DFT results

With r2SCAN, we obtain for Au<sub>2</sub>BrCl (I4<sub>1</sub>md, No. 109) (temperature: 300, doping: 19) an electron conductivity effective mass at 300 K and a carrier concentration of 10¹⁹ cm⁻³ of 0.21 m_e, an n-type complexity factor N<sub>v</sub>*K* at 300 K and n = 10¹⁹ cm⁻³ of 0.9, a (S²σ)_max for electron doping along the highest-PF axis (CRTA, τ = 10 fs, T = 300 K) of 1.9 μW/(cm K²), a conductivity mass of holes (p = 10¹⁹ cm⁻³, T = 300 K) of 0.63 m_e, a complexity factor at 300 K under 10¹⁹ cm⁻³ hole doping of 1.9 and a doping-optimized p-type power factor along the most favorable axis at 300 K for a 10 fs scattering time of 13.2 μW/(cm K²).